Calculated properties

Mg3B6C8 in C222_1, no. 20; r2SCAN meta-GGA; unit-cell volume (Z = 4) 639.9 Å³; volume per atom 9.410 Å³
W3TiV2C6 in P3m1, no. 156; PET-OMAD-S (machine-learned potential); unit-cell volume 116.4 Å³; number of formula units Z 1
OsSeS in Pmn21; r2SCAN meta-GGA; unit-cell volume (6 atoms) 102.2 Å³; volume per atom 17.04 Å³
Cu6CrO8Br in Fm-3m, no. 225; r2SCAN meta-GGA; unit-cell volume (Z = 4) 725.8 Å³; volume per atom 11.34 Å³
CuCd2(PO4)2 in P-1, no. 2; DFT (PBE); unit-cell volume (Z = 1) 172.6 Å³
Na2Li4LaSb2As in R3m, no. 160; r2SCAN+rVV10; unit-cell volume (hexagonal axes, 30 atoms) 632.7 Å³
KLuFeCl6 in P312, no. 149; r2SCAN meta-GGA; unit-cell volume 257.2 Å³; number of atoms in the cell 9
Cu2AsF in P-4m2; vdW-DF-cx; unit-cell volume (Z = 1) 59.90 Å³; volume per atom 14.97 Å³
MgIn in P-6m2, no. 187; DFT-LDA; unit-cell volume 44.58 Å³; number of atoms in the cell 2
alpha-MoSi2; r2SCAN meta-GGA; unit-cell volume 80.16 Å³; number of formula units Z 2
InGaPSb in Pmm2, no. 25; DFT (PBE); unit-cell volume 112.4 Å³; number of formula units Z 1; volume per atom 28.10 Å³
PbTe in P6_3/mmc, no. 194; WC; unit-cell volume 165.1 Å³; number of formula units Z 2